{"compound": "orthorhombic AlGa2", "space_group": "Cmmm, no. 65", "method": "r²SCAN", "ħω_p (intraband, unscreened) [eV]": 11.73, "lowest of the three principal unscreened plasma energies [eV]": 11.46, "energy of the lowest plasmon mode [eV]": 14.34, "−ε′/ε″ (633 nm)": 3.7, "solar absorptance of an opaque sample [%]": 6, "visible light transmittance of a 10 nm film [%]": 8}
{"compound": "Y2IrSn", "space_group": "P21/m", "method": "r²SCAN", "ħω_p (intraband, unscreened) [eV]": 2.66, "lowest of the three principal unscreened plasma energies [eV]": 1.89, "energy of the lowest plasmon mode [eV]": 14.18, "−ε′/ε″ (633 nm)": 0.11, "solar absorptance of an opaque sample [%]": 46, "visible light transmittance of a 10 nm film [%]": 33}
{"compound": "tetragonal V2Ac3N6", "space_group": "I4/mmm, no. 139", "method": "r²SCAN", "ħω_p (intraband, unscreened) [eV]": 2.52, "lowest of the three principal unscreened plasma energies [eV]": 0.44, "energy of the lowest plasmon mode [eV]": 0.92, "photon-energy span of the clear window above the plasmon [eV]": 0.24, "solar absorptance of an opaque sample [%]": 65, "visible light transmittance of a 10 nm film [%]": 45}
{"compound": "tetragonal ZnIr5Mo4", "space_group": "P4/mmm, no. 123", "method": "r²SCAN", "ħω_p (intraband, unscreened) [eV]": 6.68, "lowest of the three principal unscreened plasma energies [eV]": 5.41, "energy of the lowest plasmon mode [eV]": 13.35, "solar absorptance of an opaque sample [%]": 34, "visible light transmittance of a 10 nm film [%]": 11, "bandwidth of hyperbolic dispersion [eV]": 0.00}
{"compound": "Ta3RuB7", "space_group": "Cmcm", "method": "r²SCAN", "ħω_p (intraband, unscreened) [eV]": 4.09, "lowest of the three principal unscreened plasma energies [eV]": 3.72, "−ε′/ε″ (633 nm)": 0.19, "solar absorptance of an opaque sample [%]": 36, "visible light transmittance of a 10 nm film [%]": 16, "bandwidth of hyperbolic dispersion [eV]": 0.00}
{"compound": "rhombohedral Zn2V5C3", "space_group": "R-3m, no. 166", "method": "r²SCAN", "ħω_p (intraband, unscreened) [eV]": 2.28, "lowest of the three principal unscreened plasma energies [eV]": 1.75, "energy of the lowest plasmon mode [eV]": 13.26, "solar absorptance of an opaque sample [%]": 44, "visible light transmittance of a 10 nm film [%]": 21, "bandwidth of hyperbolic dispersion [eV]": 0.00}
{"compound": "cubic In12AgLa4", "space_group": "Im-3m, no. 229", "method": "r²SCAN", "ħω_p (intraband, unscreened) [eV]": 3.62, "energy of the lowest plasmon mode [eV]": 11.60, "−ε′/ε″ (633 nm)": 0.76, "solar absorptance of an opaque sample [%]": 30, "visible light transmittance of a 10 nm film [%]": 23, "interband ε_2 averaged over 800–2500 nm": 59}
{"compound": "rhombohedral Al3Sr2Ge", "space_group": "R-3m, no. 166", "method": "r²SCAN", "ħω_p (intraband, unscreened) [eV]": 4.44, "lowest of the three principal unscreened plasma energies [eV]": 4.05, "energy of the lowest plasmon mode [eV]": 12.96, "−ε′/ε″ (633 nm)": 0.57, "solar absorptance of an opaque sample [%]": 36, "visible light transmittance of a 10 nm film [%]": 25}